| Compound | Space group | System | Method | Electronic heat capacity coefficient [mJ/(mol K²)] |
|---|---|---|---|---|
| V2Sn | I4/mmm | -1% biaxial strain in the (100) plane | PBEsol+DMFT | 6.930 |
| NbSeS | Pm | - | PBEsol+DMFT | 5.070 |